{"compound": "monoclinic ScOF", "space_group": "P2_1/c, monoclinic", "system": "under biaxial strain of -1% in the (001) plane", "method": "r2SCAN", "longest F bond length in the first coordination shell [Å]": 2.285, "ε_⊥ (normal to the (001) plane) [%]": 0.707}
{"compound": "C6F4I2", "space_group": "P2_1/c, monoclinic", "system": "under biaxial strain of +1% in the (001) plane", "method": "HSE06+D3", "longest F bond length in the first coordination shell [Å]": 1.338}
{"compound": "C7H5F2NO", "space_group": "P2_1, monoclinic", "system": "external pressure of 6 GPa", "method": "r2SCAN+D3(BJ)", "longest F bond length in the first coordination shell [Å]": 1.342, "ΔV/V_0 [%]": -19.20}